Calculated properties

BaAuGa11 [C2/m]
functional: r2SCAN
density of states at the Fermi energy including spin-orbit interaction: 0.34 per eV per atom

TaIr3 [P63/mmc]
functional: r2SCAN
density of states at the Fermi energy including spin-orbit interaction: 0.34 per eV per atom
cohesive energy with SOC: 7.40 eV per atom

Ca2InBiSb [P2_1/m]
functional: r2SCAN+rVV10
density of states at the Fermi energy including spin-orbit interaction: 0.17 per eV per atom

Cu2PtF6 [C2/c]
functional: r2SCAN+U+rVV10
density of states at the Fermi energy including spin-orbit interaction: 0.27 per eV per atom

La2Ir3PdGa4 [P-4m2]
functional: r2SCAN
density of states at the Fermi energy including spin-orbit interaction: 0.58 per eV per atom

TaFe4Co [F-43m]
functional: r2SCAN
density of states at the Fermi energy including spin-orbit interaction: 1.05 per eV per atom
cohesive energy with SOC: 5.06 eV per atom

Ti6AlBi2 [P-62m]
functional: r2SCAN
density of states at the Fermi energy including spin-orbit interaction: 0.25 per eV per atom

Na2MnTi2Te6 [C2/m]
functional: r2SCAN+rVV10
density of states at the Fermi energy including spin-orbit interaction: 0.27 per eV per atom